Simulation summary

NbS2 (space group C2/m) by rVV10 -> unit cell volume 119.3 Å³, number of formula units Z 2
rock-salt TaC (space group Fm-3m) by GGA-PBEsol -> unit cell volume 87.75 Å³, number of atoms in the cell 8
AlSiTe (space group R-3m) by optB88-vdW -> unit cell volume (hexagonal axes, Z = 6) 497.2 Å³
LuIr2 (space group Fd-3m) by GGA-PBEsol -> unit cell volume 410.2 Å³, number of formula units Z 8, volume per atom 17.09 Å³